Simulation summary

With r2SCAN+rVV10, we obtain for Y8PtSb3Te4 [R-3m] a net moment of 1.75 μB/formula unit.

With r²SCAN, we obtain for Th2RuSi3 [Fmmm] a total magnetic moment per formula unit of 0.00 μB.

Calculations on ScCu4Sn [F-43m] with r²SCAN yield a magnetic moment of 0.00 μB per formula unit.

With r²SCAN, we obtain for Cu5Al [P-62m] a magnetic moment of 0.00 μB/formula unit.